At the r²SCAN level, cubic cesium hexafluorotitanate (Cs<sub>2</sub>TiF<sub>6</sub>) (Fm-3m, no. 225) shows a magnetic moment of 0.0 μB/atom.
At the r²SCAN level, cubic Cs<sub>2</sub>AgAlF<sub>6</sub> (Fm-3m, no. 225) shows a magnetic moment of 0.0 μB/atom.